Computed values

1. C4H20Cl6Ir2O6 in P-1, +0.8% biaxial strain in the (001) plane: SevenNet-0+D3(BJ) (machine-learned potential) strain energy per atom 0.127 meV atom⁻¹, mean in-plane normal stress in the tension-positive convention 0.234 GPa
2. BaHfAsPO8 in Cm, +2.4% biaxial strain in the (100) plane, other dimensions held: DFT-r2SCAN strain energy per atom 9.318 meV atom⁻¹, mean in-plane normal stress in the tension-positive convention 4.246 GPa
3. CuPN2 in I-42d, +2.4% uniaxial strain along [001], other dimensions held: DFT-PBEsol strain energy per atom 5.697 meV atom⁻¹, uniaxial tensile stress (negative in compression) 8.306 GPa
4. ordered Mg0.5Zn0.5Se in P-4m2, +1.5% biaxial strain in the (001) plane: DFT-r2SCAN strain energy per atom 2.153 meV atom⁻¹, mean in-plane normal stress in the tension-positive convention 0.942 GPa
5. SnSi5 in Imm2, -3% uniaxial strain along [001]: DFT-r2SCAN strain energy per atom 7.063 meV atom⁻¹, uniaxial tensile stress (negative in compression) -3.305 GPa
6. Ti4ZrN4 in I4/m, -4.5% biaxial strain in the (001) plane: DFT-r2SCAN strain energy per atom 73.70 meV atom⁻¹, mean in-plane normal stress in the tension-positive convention -25.16 GPa
7. Na4MgSi2Se6 in C2, -3% uniaxial strain along [100], other dimensions held: PET-OMat-S (machine-learned potential) strain energy per atom 4.187 meV atom⁻¹, uniaxial tensile stress (negative in compression) -1.887 GPa
8. zinc oxide (ZnO) in P3m1, -1.2% uniaxial strain along [11-20]: rigid-ion Morse (force field) strain energy per atom 0.572 meV atom⁻¹, uniaxial tensile stress (negative in compression) -1.318 GPa
9. lead metastannate (PbSnO3) in I4/mcm, +1.5% biaxial strain in the (001) plane: DFT-r2SCAN strain energy per atom 4.609 meV atom⁻¹, mean in-plane normal stress in the tension-positive convention 3.889 GPa
10. GaB2N2P in I-4m2, -1% biaxial strain in the (110) plane: SCAN strain energy per atom 2.989 meV atom⁻¹, mean in-plane normal stress in the tension-positive convention -4.771 GPa
11. Mg2SiO4 in P-3m1, +3.6% uniaxial strain along [11-20]: rigid-ion Morse (force field) strain energy per atom 3.971 meV atom⁻¹, uniaxial tensile stress (negative in compression) 3.151 GPa
12. La6AgAuO12 in C2/m, -4.5% biaxial strain in the (001) plane: DFT-PBEsol strain energy per atom 53.89 meV atom⁻¹, mean in-plane normal stress in the tension-positive convention -12.91 GPa
13. ordered Sc0.5Ga0.5N in R-3m, -2% uniaxial strain along [0001]: PET-OMat-S+D3(BJ) (machine-learned potential) strain energy per atom 4.510 meV atom⁻¹, uniaxial tensile stress (negative in compression) -6.995 GPa
14. AlBN2 in Pm, +0.75% biaxial strain in the (100) plane: rev-vdW-DF2 strain energy per atom 0.921 meV atom⁻¹, mean in-plane normal stress in the tension-positive convention 2.098 GPa
15. ordered Sn0.5Ge0.5 in C2/m, +1.6% biaxial strain in the (001) plane, other dimensions held: GFN1-xTB (tight binding) strain energy per atom 6.578 meV atom⁻¹, mean in-plane normal stress in the tension-positive convention 2.214 GPa
16. In6WO12 in R-3, +3% biaxial strain in the (0001) plane, other dimensions held: DFT-PBEsol strain energy per atom 22.66 meV atom⁻¹, mean in-plane normal stress in the tension-positive convention 9.092 GPa